First-principles data

| Formula | Symmetry | Method | Calculated band gap [eV] |
|---|---|---|---|
| Ba2ZrHfO6 | P4/mmm, no. 123 | HSE06 | 4.85 |